Cu2MgGeTe4 [I-42m, #121], gap: own, wavelength: 193, period: 100, width: 30, height: 150; r²SCAN+rVV10, with independent particles; film's refractive index n at 193 nm 1.69; film's extinction coefficient k at 193 nm 2.23